HSE06 gives barium chromate(V) (space group R3̄m) (remark: other calculations of this phase find no net moment) a net magnetic moment of 2.00 μB per formula unit.

r²SCAN+rVV10 predicts that In4Te3Se (space group P2/c) has a net magnetic moment of 0.00 μB per formula unit.

r²SCAN+U gives Cd₂MnNbO₆ (space group C2/m) a net magnetic moment of 0.00 μB per formula unit.

HSE06 gives V2Ni10AsP (space group I4/mmm) (remark: another spin order may be lower) a net magnetic moment of 4.13 μB per formula unit.

r²SCAN gives Ca₂ZrVO₆ (space group P1̄) a net magnetic moment of 0.00 μB per formula unit.

r²SCAN+rVV10 predicts that Sb₂SiS₃F₄ (space group C2) has a net magnetic moment of 0.00 μB per formula unit.

r²SCAN+rVV10 gives RbSnTe₂ (space group I4̄2m) a net magnetic moment of 0.00 μB per formula unit.

r²SCAN+U predicts that NpTi₂O₆ (space group C2/m) has a net magnetic moment of 3.00 μB per formula unit.

r²SCAN+rVV10 gives PoSeS (space group P3m1) a net magnetic moment of 0.00 μB per formula unit.

r²SCAN gives Ni₃Cu (space group Cmmm) a net magnetic moment of 1.81 μB per formula unit.

PBE gives Nb₄N₃ (space group Pm3̄m) a net magnetic moment of 0.00 μB per formula unit.

r²SCAN predicts that Sr₄VMo₂O₁₂ (space group P1̄) (remark: another spin order may be lower) has a net magnetic moment of 0.99 μB per formula unit.

r²SCAN predicts that MnAu₂Sn₃ (space group R3̄c) has a net magnetic moment of 0.00 μB per formula unit.

r²SCAN gives Li₃HfV₂Se₆ (space group C2/m) a net magnetic moment of 0.00 μB per formula unit.

r²SCANh gives Ag₂MnTe₂ (space group Cc) a net magnetic moment of 0.00 μB per formula unit.

r²SCAN+U predicts that Ba₄ZrV₃O₁₂ (space group C2) has a net magnetic moment of 0.00 μB per formula unit.